DFT results

PBEsol+SOC predicts that NdCd2Mg (space group Fm-3m, cubic) (remark: another spin order may be lower) has a net moment per formula unit of 3.47 μB.

r²SCAN+rVV10 predicts that Sr5As2P6 (space group C2/m, monoclinic) has a net moment per formula unit of 0.00 μB.

DFT-LDA predicts that AlCu3Ti2 (space group Cmmm, orthorhombic) (remark: another spin order may be lower) has a net moment per formula unit of 0.71 μB.

r²SCAN+rVV10 predicts that TaPO2N2 (space group Cmcm, orthorhombic) has a net moment per formula unit of 0.00 μB.

r2SCAN meta-GGA predicts that Al4Ag3Ta4C2 (space group Pm, monoclinic) has a net moment per formula unit of 0.00 μB.

r²SCAN+SOC predicts that Bi2Ag3Ce (space group P-3m1, trigonal) (remark: another spin order may be lower) has a net moment per formula unit of 1.02 μB.

r²SCAN+rVV10 predicts that Co5Rh4Ru (space group P4/mmm, tetragonal) (remark: another spin order may be lower) has a net moment per formula unit of 17.40 μB.

r2SCAN meta-GGA gives Fe5O6F2 (space group Imm2) (remark: the magnetic order is undecided) a net moment per formula unit of 14.00 μB.

r²SCAN+rVV10 gives NaOH·H2O (space group P21/c) a net moment per formula unit of 0.00 μB.

HSEsol predicts that Ru2CoNi2Al3 (space group R3m) (remark: doubtful: the run may have ended in a false, metastable or unconverged electronic or spin state; another spin order may be lower) has a net moment per formula unit of 3.00 μB.

r²SCAN+rVV10 gives Nd11As12Se11 (space group C2/m, monoclinic) (remark: 4f moments left out) a net moment per formula unit of 0.00 μB.

r²SCAN+rVV10 gives Pd2GeP2Se (space group P-1, triclinic) a net moment per formula unit of 0.00 μB.

GGA-PBEsol gives perovskite rubidium cobalt fluoride a net moment per formula unit of 0.00 μB.

GGA-PBE predicts that manganese bismuth (MnBi) (space group P6_3/mmc, hexagonal) has a net moment per formula unit of 3.62 μB.

r2SCAN meta-GGA gives TaWN (space group P4/nmm) a net moment per formula unit of 0.00 μB.

r2SCAN meta-GGA gives Ir6VTi5 (space group Immm, orthorhombic) a net moment per formula unit of 0.00 μB.